Calculated properties

When trigonal Bi₃Sr₉N₂ (P3̄m1) is calculated with r²SCAN+rVV10, the density is 5.48 g/cm3, the E_hull (compound itself excluded from the hull) is 46 meV atom⁻¹, the cohesive energy (E_coh) is 3.44 eV/atom and the D(EF) is 0.22 per eV per atom.

We ran r²SCAN+rVV10 on orthorhombic Bi₃InSr₃ (Pnma) and found that its stiffness coefficient c44 is 19.9 GPa, its stiffness coefficient c55 is 21.3 GPa and its stiffness coefficient c66 is 21.2 GPa.